- orthorhombic NiSc5Si2 (space group Cmcm): DFT-PBE net moment 0.00 μB/atom
- monoclinic FeMgO6Y2 (space group P21/c): DFT-PBE net moment 0.20 μB/atom
- trigonal cadmium hydroxide (space group P31m): r2SCAN+D3 net moment 0.00 μB/atom
- orthorhombic CoCs2Mn2S4 (space group C222): DFT (r2SCAN) (remark: the magnetic order is undecided) net moment 0.00 μB/atom
- orthorhombic BBe2CuS4 (space group Pmc21): DFT (r2SCAN) net moment 0.00 μB/atom
- tetragonal Ruddlesden–Popper La4310: r2SCAN+U (remark: the magnetic order is undecided) net moment 0.24 μB/atom
- Na3CuF4 (space group C2): r2SCAN+rVV10 net moment 0.00 μB/atom
- tetragonal Ge3Ni2SiY3 (space group I41md): DFT (r2SCAN) net moment 0.00 μB/atom